PtNi4CuAl6 [#99], Pt_Al^× (next to 6 Al, 2 Cu and 6 Ni), supercell of 24 atoms / DFT (PBEsol) / D(E) averaged from about 0.4 eV below to about 0.4 eV above EF: 0.411 states/eV per atom
δ-Pd2Al3, Sb_Pd, substitution level 1/12 / DFT (PBEsol) / D(E) averaged from about 0.4 eV below to about 0.4 eV above EF: 0.219 states/eV per atom
Pt4ZnGa3Ge4 [#215] / r2SCAN meta-GGA / D(E) averaged from about 0.4 eV below to about 0.4 eV above EF: 0.314 states/eV per atom
AuSnSb [F-43m], Ge substituting for Sb, 1 in 8 / AM05 / D(E) averaged from about 0.4 eV below to about 0.4 eV above EF: 0.408 states/eV per atom